We ran r2SCAN+rVV10 on C8H6CdCl2N4 (Cmcm, #63) and found that its number of 4d electrons per cadmium atom in filled states is 10, its occupied Cd 4d band center relative to the valence band maximum is -6.37 eV, its number of 2p electrons per carbon atom in filled states is 2.7, its occupied C 2p band center relative to the valence band maximum is -5.14 eV, its number of 2p electrons per nitrogen atom in filled states is 3.3 and its occupied N 2p band center relative to the valence band maximum is -4.07 eV.

We ran r2SCAN+rVV10 on BiPtBa (Imma, #74) and found that its number of 6p electrons per bismuth atom in filled states is 3.9 and its occupied Bi 6p band center relative to the Fermi level is -1.98 eV.

When NiAs-type CrSb (P6_3/mmc, #194) is calculated with r2SCAN, the number of 3d electrons per chromium atom in filled states is 5.0, the occupied Cr 3d band center relative to the Fermi level is -2.68 eV, the number of 5s electrons per antimony atom in filled states is 1.6, the occupied Sb 5s band center relative to the Fermi level is -10.09 eV, the number of 5p electrons per antimony atom in filled states is 3.7 and the occupied Sb 5p band center relative to the Fermi level is -3.46 eV.

When Y3LaNa4Te8 (R-3m, #166) is calculated with r2SCAN+rVV10, the number of 5p electrons per tellurium atom in filled states is 4.8 and the occupied Te 5p band center relative to the valence band maximum is -1.69 eV.

We ran r2SCAN on Ag5In2F12 (C2/m) and found that its number of 2p electrons per fluorine atom in filled states is 5.6 and its occupied F 2p band center relative to the valence band maximum is -3.79 eV.

We ran r2SCAN on Ir4TaCa2Ge3 (P-4m2, #115) and found that its number of 5d electrons per tantalum atom in filled states is 3.9, its occupied Ta 5d band center relative to the Fermi level is -3.31 eV, its number of 5d electrons per iridium atom in filled states is 8.2, its occupied Ir 5d band center relative to the Fermi level is -3.25 eV, its number of 4s electrons per germanium atom in filled states is 1.4 and its occupied Ge 4s band center relative to the Fermi level is -9.74 eV.

When AgPd2NiSc4 (R-3m, #166) is calculated with r2SCAN, the number of 3d electrons per scandium atom in filled states is 1.8, the occupied Sc 3d band center relative to the Fermi level is -2.17 eV, the number of 3d electrons per nickel atom in filled states is 8.9, the occupied Ni 3d band center relative to the Fermi level is -1.98 eV, the number of 4d electrons per palladium atom in filled states is 9.3 and the occupied Pd 4d band center relative to the Fermi level is -3.72 eV.

When Cr3Cu2GeS8 (R-3m, #166) is calculated with r2SCAN, the number of 3d electrons per copper atom in filled states is 9.6, the occupied Cu 3d band center relative to the Fermi level is -2.09 eV, the number of 3d electrons per chromium atom in filled states is 4.7, the occupied Cr 3d band center relative to the Fermi level is -2.21 eV, the number of 4s electrons per germanium atom in filled states is 1.3 and the occupied Ge 4s band center relative to the Fermi level is -9.22 eV.

When LiNO2·H2O (P2_1/c, #14) is calculated with r2SCAN+rVV10, the number of 2p electrons per nitrogen atom in filled states is 2.5, the occupied N 2p band center relative to the valence band maximum is -5.80 eV, the number of 1s electrons per hydrogen atom in filled states is 0.4, the occupied H 1s band center relative to the valence band maximum is -7.21 eV, the number of 2p electrons per oxygen atom in filled states is 4.7 and the occupied O 2p band center relative to the valence band maximum is -3.81 eV.

We ran r2SCAN+rVV10 on C4H8Cl2GeO2 (C2/c) and found that its number of 2p electrons per carbon atom in filled states is 2.7, its occupied C 2p band center relative to the valence band maximum is -5.57 eV, its number of 2p electrons per oxygen atom in filled states is 4.5, its occupied O 2p band center relative to the valence band maximum is -4.58 eV, its number of 3p electrons per chlorine atom in filled states is 5.4 and its occupied Cl 3p band center relative to the valence band maximum is -2.02 eV.

We ran r2SCAN on Sn4Ni4Ca3 (I-43m, #217) and found that its number of 3d electrons per nickel atom in filled states is 8.9, its occupied Ni 3d band center relative to the Fermi level is -2.10 eV, its number of 5s electrons per tin atom in filled states is 1.6, its occupied Sn 5s band center relative to the Fermi level is -7.89 eV, its number of 5p electrons per tin atom in filled states is 3.4 and its occupied Sn 5p band center relative to the Fermi level is -2.85 eV.

When C11H10N2O6 (P-1, #2) is calculated with r2SCAN+rVV10, the number of 2p electrons per nitrogen atom in filled states is 2.7 and the occupied N 2p band center relative to the valence band maximum is -6.76 eV.

We ran r2SCAN+rVV10 on C9H7AgN2 (P2_1, #4) and found that its number of 1s electrons per hydrogen atom in filled states is 0.7 and its occupied H 1s band center relative to the valence band maximum is -6.37 eV.

When K2MnCrCl6 (I4/m) is calculated with r2SCAN+U+rVV10, the number of 3p electrons per potassium atom in filled states is 6.0, the occupied K 3p band center relative to the valence band maximum is -13.31 eV, the number of 3d electrons per manganese atom in filled states is 5.2, the occupied Mn 3d band center relative to the valence band maximum is -4.02 eV, the number of 3d electrons per chromium atom in filled states is 4.6 and the occupied Cr 3d band center relative to the valence band maximum is -1.85 eV.

When ordered Ba0.5Ca0.5SnO3 (Pmn2_1, #31) is calculated with r2SCAN, the number of 5p electrons per barium atom in filled states is 5.9, the occupied Ba 5p band center relative to the valence band maximum is -9.75 eV, the number of 5s electrons per tin atom in filled states is 0.6, the occupied Sn 5s band center relative to the valence band maximum is -6.40 eV, the number of 5p electrons per tin atom in filled states is 0.9 and the occupied Sn 5p band center relative to the valence band maximum is -3.61 eV.

We ran r2SCAN+rVV10 on Bi5Ca8Te (I-4, #82) and found that its number of 5p electrons per tellurium atom in filled states is 5.3 and its occupied Te 5p band center relative to the Fermi level is -2.84 eV.

We ran r2SCAN on Ga4PdBa2Ge3 (P-4m2, #115) and found that its number of 5p electrons per barium atom in filled states is 5.9, its occupied Ba 5p band center relative to the Fermi level is -13.87 eV, its number of 4d electrons per palladium atom in filled states is 9.4, its occupied Pd 4d band center relative to the Fermi level is -2.97 eV, its number of 4s electrons per gallium atom in filled states is 1.3 and its occupied Ga 4s band center relative to the Fermi level is -6.34 eV.

When NiP4 (P2_1/c, #14) is calculated with r2SCAN, the number of 3d electrons per nickel atom in filled states is 8.8, the occupied Ni 3d band center relative to the Fermi level is -2.99 eV, the number of 3p electrons per phosphorus atom in filled states is 3.4 and the occupied P 3p band center relative to the Fermi level is -5.41 eV.

We ran r2SCAN+rVV10 on Ba2Pd2As (C2/m) and found that its number of 4p electrons per arsenic atom in filled states is 4.3 and its occupied As 4p band center relative to the Fermi level is -2.71 eV.

When Sc3RhInAl2Ge2 (Amm2) is calculated with r2SCAN, the number of 5p electrons per indium atom in filled states is 2.3, the occupied In 5p band center relative to the Fermi level is -3.85 eV, the number of 3p electrons per aluminum atom in filled states is 2.2, the occupied Al 3p band center relative to the Fermi level is -3.99 eV, the number of 4s electrons per germanium atom in filled states is 1.3 and the occupied Ge 4s band center relative to the Fermi level is -9.47 eV.

We ran r2SCAN on Ag3BSe4 (Pmn2_1, #31) and found that its number of 4d electrons per silver atom in filled states is 9.7, its occupied Ag 4d band center relative to the Fermi level is -3.84 eV, its number of 2p electrons per boron atom in filled states is 2.3, its number of 4p electrons per selenium atom in filled states is 4.5 and its occupied Se 4p band center relative to the Fermi level is -2.92 eV.

When C10H10Cl2N2Pd (C2/c, #15) is calculated with r2SCAN+rVV10, the number of 2p electrons per carbon atom in filled states is 2.9, the occupied C 2p band center relative to the valence band maximum is -5.14 eV, the number of 3p electrons per chlorine atom in filled states is 5.6 and the occupied Cl 3p band center relative to the valence band maximum is -1.69 eV.

We ran r2SCAN+rVV10 on UPdTlSe3 (Cmcm, #63) and found that its number of 6s electrons per thallium atom in filled states is 1.9, its occupied Tl 6s band center relative to the valence band maximum is -4.80 eV, its number of 6p electrons per thallium atom in filled states is 1.0, its number of 4d electrons per palladium atom in filled states is 9.2, its occupied Pd 4d band center relative to the valence band maximum is -2.38 eV and its number of 6d electrons per uranium atom in filled states is 2.6.

When CoSb2O3Br2 (P-1) is calculated with r2SCAN+U+rVV10, the number of 2p electrons per oxygen atom in filled states is 5.1, the occupied O 2p band center relative to the valence band maximum is -3.82 eV, the number of 4p electrons per bromine atom in filled states is 5.5 and the occupied Br 4p band center relative to the valence band maximum is -1.86 eV.

When PtNi (Cmcm, #63) is calculated with r2SCAN, the number of 3d electrons per nickel atom in filled states is 8.7, the occupied Ni 3d band center relative to the Fermi level is -2.34 eV, the number of 5d electrons per platinum atom in filled states is 9.0 and the occupied Pt 5d band center relative to the Fermi level is -3.62 eV.

We ran r2SCAN+rVV10 on C13H16N2O4 (P-1, #2) and found that its number of 2p electrons per carbon atom in filled states is 2.7, its occupied C 2p band center relative to the valence band maximum is -5.48 eV, its number of 1s electrons per hydrogen atom in filled states is 0.7, its occupied H 1s band center relative to the valence band maximum is -5.79 eV, its number of 2p electrons per oxygen atom in filled states is 4.4 and its occupied O 2p band center relative to the valence band maximum is -4.38 eV.

When InGaSn2S5 (Cmc21) is calculated with r2SCAN+rVV10, the number of 5s electrons per tin atom in filled states is 1.8, the occupied Sn 5s band center relative to the valence band maximum is -5.68 eV, the number of 5p electrons per tin atom in filled states is 1.6, the number of 3p electrons per sulfur atom in filled states is 4.6 and the occupied S 3p band center relative to the valence band maximum is -3.31 eV.

When Pa2MoSi2 (P4/mbm) is calculated with r2SCAN, the number of 3p electrons per silicon atom in filled states is 2.5 and the occupied Si 3p band center relative to the Fermi level is -3.01 eV.

When CaCoF5 (Cm) is calculated with r2SCAN+U, the number of 3d electrons per cobalt atom in filled states is 6.6, the occupied Co 3d band center relative to the valence band maximum is -4.20 eV, the number of 2p electrons per fluorine atom in filled states is 5.7 and the occupied F 2p band center relative to the valence band maximum is -2.03 eV.

We ran r2SCAN on GaIrLa (Pnma, #62) and found that its number of 4s electrons per gallium atom in filled states is 1.2, its occupied Ga 4s band center relative to the Fermi level is -6.55 eV, its number of 4p electrons per gallium atom in filled states is 2.0 and its occupied Ga 4p band center relative to the Fermi level is -2.91 eV.

We ran r2SCAN on InSc2K3O6 (C2/m, #12) and found that its number of 3p electrons per potassium atom in filled states is 6.0, its occupied K 3p band center relative to the valence band maximum is -12.22 eV, its number of 3d electrons per scandium atom in filled states is 1.2, its occupied Sc 3d band center relative to the valence band maximum is -1.82 eV, its number of 5s electrons per indium atom in filled states is 0.6 and its occupied In 5s band center relative to the valence band maximum is -4.77 eV.

When Ni6Ge2Si (P-62m) is calculated with r2SCAN, the number of 3d electrons per nickel atom in filled states is 8.9, the occupied Ni 3d band center relative to the Fermi level is -2.06 eV, the number of 4s electrons per germanium atom in filled states is 1.5, the occupied Ge 4s band center relative to the Fermi level is -9.74 eV, the number of 4p electrons per germanium atom in filled states is 3.1 and the occupied Ge 4p band center relative to the Fermi level is -4.39 eV.